Q: What does DFT-r2SCAN give for PbLaBiO4 (I4mm, #107)?
A: The volume of the conventional unit cell (14 atoms) is 256.3 Å³.

Q: What does vdW-DF3-opt2 give for Pb2TiO4 (P42/mbc)?
A: The volume of the unit cell (28 atoms) is 455.6 Å³.